C26H18N4 (P-1, No. 2)
functional: r²SCAN+rVV10
E_hull: 216 meV per atom
cohesive energy: 5.40 eV/atom
crystal density: 1.39 g/cc

CsZnO (Immm, No. 71)
functional: HSE
theoretical direct gap Eg^dir: 1.85 eV
theoretical fundamental gap including spin–orbit effects: 1.85 eV

Na2CdGe2S6 (Cc, No. 9)
functional: rVV10
theoretical direct gap Eg^dir: 1.91 eV

Na4MgTeO6 (C2, No. 5), magnesium vacancy defect, at the defect's most favorable μ limit
functional: r²SCAN with HSE06 band edges
formation energy (EF = Eg/2): 2.77 eV

Sc4SnO (C2/c, No. 15)
functional: r²SCAN
second-order elastic constant C46: 10.5 GPa

La4RhZn3 (P4/mmm)
functional: r²SCAN
3d orbital population per Zn atom (occupied states): 9.9
centre of gravity of the occupied Zn 3d states with respect to the Fermi energy: -7.17 eV

CuGePS (R3m, No. 160)
functional: HSE
lowest zone-center optical phonon frequency (negative if imaginary): 76.78 cm-1

P-6m2 WN(10-12) on top of Fm-3m Ac(100)
functional: r²SCAN+rVV10
ideal work of separation (W_sep): 2.60 J/m²
smallest cross-interface atomic separation: 2.77 Å
work function difference (WN minus Ac): 1.76 eV